Computed values

Calculations on AgAl6 in R-3m with r²SCAN yield a unit cell volume (hexagonal axes, 21 atoms) of 338.5 Å³.